{"formula": "tetragonal Ta2Ni(110)/cubic C(111) junction", "xc": "r²SCAN+rVV10", "shortest distance across the interface [angstrom]": 2.30}
{"formula": "LuInGa2N4", "sg": "I-4", "xc": "PBEsol", "E_form [eV atom⁻¹]": -0.6}